DFT results

formula  space group  functional  interlayer sliding barrier [meV/Å^2]  barrier height for layer gliding (at the higher-barrier gap where there are two) [meV/Å^2]
Nb3SiSe6  Pnma  r2SCAN+rVV10  1.94  1.94
Na2CaSi4  R-3m  r²SCAN  1.25  1.25
NbWS4  Pm  rev-vdW-DF2  1.99  1.99
Ge2SiAs3  C2/m  optB86b-vdW  3.58  3.58
Nb3MoSe8  P6_3/mmc  r2SCAN+rVV10  2.46  2.46
NbNiTe5  Cmcm  r2SCAN+rVV10  3.87  3.87